According to r2SCAN+rVV10, monoclinic PdAsTe4 in P2/m has an electric field gradient (EFG) V_zz at arsenic nuclei of 4.31 ×10²¹ V/m², an electric field gradient asymmetry η at the arsenic nucleus of 0.40, an As NQCC (absolute value) of 32.4 MHz and a highest NQR transition frequency for As of 16.6 MHz.

According to r2SCAN, cubic Ba2HfIrO6 in Fm-3m has an electric field gradient (EFG) V_zz at barium nuclei of 0.00 ×10²¹ V/m², an electric field gradient (EFG) V_zz at hafnium nuclei of 0.00 ×10²¹ V/m², an electric field gradient (EFG) V_zz at iridium nuclei of 0.00 ×10²¹ V/m², an electric field gradient (EFG) V_zz at oxygen nuclei of 7.98 ×10²¹ V/m², an electric field gradient asymmetry η at the oxygen nucleus of 0.00 and an O NQCC (absolute value) of 4.94 MHz.

At the r2SCAN level, Y4Pd12Zn in Im-3m shows an electric field gradient (EFG) V_zz at yttrium nuclei of 0.35 ×10²¹ V/m², an electric field gradient asymmetry η at the yttrium nucleus of 0.00 and an electric field gradient (EFG) V_zz at zinc nuclei of 0.00 ×10²¹ V/m².

At the r2SCAN level, MnCo4Ga5 in P4/mmm shows an electric field gradient (EFG) V_zz at manganese nuclei of 2.81 ×10²¹ V/m², an electric field gradient asymmetry η at the manganese nucleus of 0.00, a Mn NQCC (absolute value) of 22.4 MHz and a highest NQR transition frequency for Mn of 6.72 MHz.